optB86b-vdW run on K₂PtAs₂ (Cmmm) finished: cell volume V (Z = 2) = 271.9 Å³
r2SCAN+rVV10 run on MgInBr₃ (Pnma) finished: cell volume V (Z = 4) = 562.4 Å³
AM05 run on AuInTe₂ (I4̄2d) finished: cell volume V (Z = 4) = 526.4 Å³, volume per atom = 32.90 Å³
PET-OMat-S (machine-learned potential) run on K₂PbI₄ (Imma) finished: cell volume V (Z = 4) = 1258 Å³, volume per atom = 44.91 Å³